{"compound": "Ca₄La₂Bi₃O₂", "space_group": "I4/mmm", "method": "r2SCAN+rVV10", "plasma frequency [eV]": 2.17, "rms Fermi velocity [×10⁵ m/s]": 4.21, "resistivity times mean free path [×10⁻¹⁶ Ω m²]": 46.4, "lowest plasma frequency [eV]": 0.13, "highest plasma frequency [eV]": 2.66, "resistivity times mean free path along best axis [×10⁻¹⁶ Ω m²]": 31.0}
{"compound": "YHfIrO₆", "space_group": "P3̄1c", "method": "DFT-r2SCAN", "elastic constant (C11) [GPa]": 278, "elastic constant (C12) [GPa]": 136, "elastic constant (C13) [GPa]": 125, "elastic constant (C33) [GPa]": 173, "elastic constant (C44) [GPa]": 82.4, "elastic constant (C15) [GPa]": 10.8}
{"compound": "Ba₂AgAu₄Ga₃", "space_group": "P4̄m2", "method": "DFT-r2SCAN", "plasma frequency [eV]": 4.25, "rms Fermi velocity [×10⁵ m/s]": 5.77, "resistivity times mean free path [×10⁻¹⁶ Ω m²]": 16.8, "lowest plasma frequency [eV]": 3.53, "highest plasma frequency [eV]": 4.57, "resistivity times mean free path along best axis [×10⁻¹⁶ Ω m²]": 14.0}
{"compound": "Y2ScIn3Te6", "space_group": "C2/m", "method": "r2SCAN + spin-orbit coupling", "remark": "The undoped crystal's own electrons and holes change the coefficient by 10 μV/K or more up to 10¹⁹ per cm³ at 300 K, up to 10¹⁹ at 600 K and up to 10²⁰ at 900 K, and the second set's often at heavier doping and lower temperature too. Those values, of which some even have their sign reversed, hang on the overlap, and on giving electrons and holes the same relaxation time. r2SCAN can close a real gap. HSE06 gives these bands no gap", "undoped Seebeck coefficient (third, 300 K) [μV/K]": -59, "undoped Seebeck coefficient (third, 600 K) [μV/K]": -48, "undoped Seebeck coefficient (third, 900 K) [μV/K]": -35}
{"compound": "stannite-type Cu₂HgSnSe₄", "method": "DFT-r2SCAN", "field gradient Vzz (Cu) [×10²¹ V/m²]": -0.66, "field gradient's asymmetry (Cu)": 0.00, "quadrupole coupling size (Cu) [MHz]": 3.53, "highest NQR line (Cu) [MHz]": 1.76, "field gradient Vzz (Sn) [×10²¹ V/m²]": -2.22, "field gradient's asymmetry (Sn)": 0.00}
{"compound": "amorphous Al73La17Hf10 oxynitride with 29% N", "method": "r2SCAN with HSE06's shift", "remark": "a learned potential made the glass", "computed Tauc gap [eV]": 4.486, "refractive index at 633 nm": 1.947}
{"compound": "Ce₂(CN₂)N₂", "space_group": "P3̄m1", "method": "DFT-r2SCAN", "volume [Å³ per atom]": 15.1}
{"compound": "V6Ga2Al", "space_group": "P-1", "method": "DFT-r2SCAN", "bulk modulus [GPa]": 169}
{"compound": "Ba₃Pd₈In", "space_group": "R3m", "method": "DFT-r2SCAN", "permittivity at 633 nm (ε1)": -0.21, "permittivity at 633 nm (ε2)": 23}
{"compound": "LaCu₄P₃", "space_group": "P4/mmm", "method": "DFT-r2SCAN", "elastic constant (C11) [GPa]": 209, "elastic constant (C12) [GPa]": 48.0, "elastic constant (C13) [GPa]": 86.2, "elastic constant (C33) [GPa]": 131, "elastic constant (C44) [GPa]": 43.1, "elastic constant (C66) [GPa]": 44.5}
{"compound": "Sr₂PbS₄", "space_group": "P2₁/m", "method": "DFT-r2SCAN", "remark": "without LO-TO splitting", "highest zone-center phonon frequency [cm⁻¹]": 348}
{"compound": "Zr₆FeGa₂", "space_group": "P6̄2m", "method": "DFT-r2SCAN", "mean spins within spheres (Fe) [μB]": 1.41}
{"compound": "ReB2-type tungsten diboride", "space_group": "P6₃/mmc", "system": "(101̄0) slab, film 7.6 angstroms in thickness", "method": "DFT-r2SCAN", "surface energy [J/m²]": 3.35}
{"compound": "NbBO4", "space_group": "I41/amd", "system": "temperature: 300", "method": "Boltzmann equation in PET-MAD, on a structure that the potential relaxed and DFT didn't", "share of the lattice thermal conductivity that is tunnelling between modes at 300 K by the Boltzmann equation in a learned potential [%]": 1.73, "share of the heat-carrying phonons' scattering that is by four-phonon collisions at 300 K by the Boltzmann equation in a learned potential [%]": 2.9, "free path beyond which half of the heat is carried at 300 K by the Boltzmann equation in a learned potential [nm]": 96.2, "lattice thermal conductivity along a at 300 K by the Boltzmann equation in a learned potential [W/(m K)]": 30.53, "lattice thermal conductivity along b at 300 K by the Boltzmann equation in a learned potential [W/(m K)]": 30.53, "lattice thermal conductivity along c at 300 K by the Boltzmann equation in a learned potential [W/(m K)]": 44.13}
{"compound": "Ti₂PdCu₂", "space_group": "Immm", "system": "(015) slab", "method": "DFT-r2SCAN", "work function [eV]": 4.31}
{"compound": "Ti₄Nb₃", "space_group": "P2₁/m", "system": "neutral vacancy on the titanium sublattice (V(Ti)) (site 2 of 4), 28-site supercell, μ_Nb at the Nb-rich limit", "method": "MACE-MPA-0 (machine-learned potential)", "formation energy [eV]": 1.68}
{"compound": "CaGa₄O₇", "space_group": "C2/c", "system": "holes in the valence band", "method": "r2SCAN + spin-orbit coupling", "highest power factor over relaxation time (300 K) [×10¹⁰ W/(m K² s)]": 11, "highest power factor over relaxation time (600 K) [×10¹⁰ W/(m K² s)]": 14, "highest power factor over relaxation time (900 K) [×10¹⁰ W/(m K² s)]": 14}
{"compound": "MgNi2In2", "space_group": "Pmmn", "method": "DFT-r2SCAN", "unscreened plasma energy of free electrons [eV]": 5.93, "least unscreened plasma energy over polarisations [eV]": 5.27, "lowest plasmon [eV]": 12.69, "plasmonic quality −ε1/ε2 at 633 nm": 0.67, "sunlight absorbed by an opaque piece [%]": 35, "daylight through a 10 nm film [%]": 44}
{"compound": "LiICl₂", "space_group": "P6₃/mmc", "system": "at 0.5 GPa", "method": "DFT-PBEsol", "onset of strong absorption (10 per μm) [eV]": 3.164, "reflectance at 589 nm [%]": 17.37, "refractive index at 589 nm": 2.426, "extinction coefficient at 589 nm": 0.079, "refractive index at 193 nm": 1.668, "extinction coefficient at 193 nm": 0.184}
{"compound": "CdHgZn₂Se₄", "space_group": "P3m1", "system": "at 2 GPa", "method": "mTASK", "computed smallest direct gap [eV]": 1.474}
{"compound": "C₂H₆N₄Se₂", "space_group": "P2₁/c", "system": "at 4.5 GPa", "method": "r2SCAN+D3(BJ)", "remark": "doubtful", "hole mass (harmonic mean over directions) [m_e]": 1.751}
{"compound": "BaZrO₃(110) on P₂O₅(100)", "method": "r2SCAN+rVV10 with HSE06 band edges", "valence offset (film less substrate) [eV]": 2.06, "conduction offset (film less substrate) [eV]": -0.86}
{"compound": "SrCuScTeS2", "space_group": "Cmcm", "method": "DFT-r2SCAN", "remark": "elastically unstable", "elastic constant (C44) [GPa]": -14.0, "elastic constant (C55) [GPa]": 30.3, "elastic constant (C66) [GPa]": 37.4}
{"compound": "BiInNbTe₅", "space_group": "P3", "method": "r2SCAN+rVV10", "formation energy [eV per atom]": -0.38}
{"compound": "strontium hexafluoroplumbate (SrPbF₆)", "space_group": "R3̄", "system": "[11̄00], [112̄0] shear strain component = +6.75%", "method": "DFT-r2SCAN", "mean distance to the nearest neighbour [Å]": 2.113, "shortest distance from Pb to its first shell of neighbours [Å]": 2.066, "longest distance from Pb to its first shell of neighbours [Å]": 2.077}
{"compound": "hafnium indium carbide (Hf₂InC)", "space_group": "R3̄m", "method": "SCAN+rVV10", "formation energy [eV per atom]": -0.83}
{"compound": "Ca₂LaZn₄Si₄", "space_group": "Immm", "method": "DFT-r2SCAN", "states at the Fermi level per eV per atom of its element (Ca 3d)": 0.50, "states at the Fermi level per eV per atom of its element (La 5d)": 0.95, "states at the Fermi level per eV per atom of its element (La 4f)": 0.079, "states at the Fermi level per eV per atom of its element (Zn 3d)": 0.014, "states at the Fermi level per eV per atom of its element (Si 3p)": 0.26}
{"compound": "Ag₂Au₃Zn₈", "space_group": "C2/m", "method": "DFT-r2SCAN", "reflectance (450 nm) [%]": 70, "reflectance (550 nm) [%]": 71, "reflectance (633 nm) [%]": 78, "reflectance (650 nm) [%]": 79}
{"compound": "Ag₂ReCl₇", "space_group": "C2/c", "method": "r2SCAN+rVV10", "site moments (Ag) [μB]": -0.09, "site moments (Re) [μB]": 1.41}
{"compound": "C11H12ClF3N2O2RuS", "space_group": "P-1", "method": "r2SCAN+rVV10", "electron density of states mass [m_e]": 6.3, "effective density of conduction states at 300 K [per cm³]": 4e+20, "distance to the next conduction band [eV]": 0.12, "hole mass [m_e]": 17, "hole density of states mass [m_e]": 12, "effective density of valence states at 300 K [per cm³]": 9.9e+20}
{"compound": "LiSrN", "space_group": "P42/mmc", "system": "(100) surface, ending in half a plane of Li2N over Sr2N", "method": "DFT-r2SCAN", "empty surface states below conduction bottom [eV]": 0.47, "tensile surface stress averaged over directions [N/m]": 1.4}
{"compound": "In₃Al₂N₃P₂", "space_group": "R3m", "method": "DFT-HSE06", "density of states within about 0.2 eV of the Fermi level [states/eV per atom]": 0.052}